Computed values

| Crystal | Symmetry | Case | Theory | Remark | Formation energy with Fermi level in mid gap [eV] |
|---|---|---|---|---|---|
| CuBS2 | I-42d | N on S's site, in the growth that favours it most | r2SCAN with HSE06 band edges | further charges may be stable | 2.03 |